InAlGa2P3As in Pm / PBEsol+D3 / formation energy referenced to the Amm2 phases of InGa₃P₃As and InAl₃P₃As -0.849 meV atom⁻¹